First-principles data

When a-In–Sn–Ga–O (35.2 at.% In, 2.4 at.% Sn, 2 at.% Ga and 60.5 at.% O) is calculated with r2SCAN+rVV10 (remark: a learned potential made the glass), the density is 6.909 g/cm³, the Young's modulus is 112.977 GPa, the mean coordination of the cations is 5.668, the mean bond length is 2.153 Å and the formation energy is -1.799 eV/atom.

We ran DFT (r2SCAN) on PdGa₅ in contact with zinc oxide (0001) and found that its interface energy is 0.37 J/m².

When SrHfGe2O7 (C2) is calculated with r2SCAN shifted to the HSE06 gap, the refractive index at long wavelengths is 1.79, the electronic permittivity is 3.19, the refractive index at 589 nm is 1.81, the birefringence at long wavelengths is 0.041, the birefringence at 589 nm is 0.042 and the Abbe number is 51.

When WRu₂Ba₄O₁₂ (R3m) is calculated with DFT (r2SCAN), the volume is 14 Å³/atom.